First-principles data

Formula & Space group & Case & Theory & Remark & Result \\
\hline
Rb2KInBr4 & P2/m & -1% uniaxial strain along [001] & DFT-PBEsol & without LO-TO splitting & top zone-centre optical mode 119 cm^-1 \\
Zr3HfSe6Te2 & P3m1, #156 & - & rVV10 & - & atomic volume 27.3 Å^3/atom \\
silver nickel oxide (Ag2NiO2) & R-3m, #166 & O 1s core level, reference: IrO2, in space group 136 & DFT-r2SCAN & - & Fermi-level-referenced binding energy (BE) 528.23 eV; core-level binding energy shift -1.77 eV; initial-state contribution to the binding energy shift -1.34 eV; final-state relaxation component of ΔBE -0.44 eV \\
RbHg2MnBr8 & P-1 & - & r²SCAN+U+rVV10 & - & enthalpy of formation -0.89 eV per atom \\
GaTeCl & Pnnm, #58 & point defect N_Te & r²SCAN+rVV10 with HSE06 band edges & further charges may be stable & number of unpaired electrons in the 0 charge state 1; number of unpaired electrons in the -1 charge state 0.00 \\
Hf-Nb-V compound HfNbV4 & F-43m, #216 & - & DFT-r2SCAN & - & density 8.43 g cm⁻³ \\
cobalt palladium nitride (Co12Pd4N3) & I4/mmm, #139 & - & DFT-r2SCAN & - & atomic volume 11.1 Å^3/atom \\
Mn-Ni-Ir compound Mn3NiIr12 & P4/mmm, #123 & - & DFT-r2SCAN & - & shear modulus 169 GPa; Young's modulus E 425 GPa; Poisson's ratio (μ) 0.26; density 19 g cm⁻³; K 292 GPa; universal anisotropic index 0.38 \\
KGaO2 (potassium metagallate) & Pbca, #61 & (011) slab & DFT-r2SCAN & - & surface ionization potential 3.43 eV \\
triclinic lithium vanadyl phosphate & - & - & r²SCAN+U shifted to the HSE06 gap & - & refractive index in the long-wavelength limit 1.86; electronic dielectric constant 3.46; optical constant n at 589 nm 1.90; long-wavelength refractive-index anisotropy 0.213; birefringence at a wavelength of 589 nm 0.236; Abbe's number 29 \\
Mg-Hf-Ni compound MgHfNi4 & F-43m, #216 & - & rMS-RPBEl & - & density of states N(E) averaged over approximately EF ± 0.2 eV 0.708 states/eV per atom \\
Ir-Zn compound Ir5Zn3 & P-6m2, #187 & no spin & DFT-r2SCAN & - & density 17.15 g cm⁻³; atomisation energy per atom 5.07 eV per atom; density of states at the Fermi level 0.71 per eV per atom \\
TlV2O6 & C2/m & - & DFT-r2SCAN & - & reflectance at a wavelength of 450 nm 21 %; reflectance at a wavelength of 550 nm 20 %; reflectance at a wavelength of 633 nm 14 %; reflectance at a wavelength of 650 nm 14 % \\
delafossite copper scandium oxide & R-3m, #166 & point defect Co_Sc & DFT-HSE06 & - & (-/0) charge transition level above the VBM 0.33 eV; (-/0) charge transition level below the CBM 3.27 eV \\
lanthanum telluride (La3Te5) & P63/mcm, #193 & - & r²SCAN+rVV10 & - & Fermi-level DOS projected onto La 5d orbitals (per eV per La atom) 0.023; Fermi-level DOS projected onto La 4f orbitals (per eV per La atom) 0.016; Fermi-level DOS projected onto Te 5s orbitals (per eV per Te atom) 0.003; Fermi-level DOS projected onto Te 5p orbitals (per eV per Te atom) 0.063 \\
BaSrRhO4 & I4mm & - & DFT-HSE06 & - & theoretical band gap in one spin channel 0.82 eV \\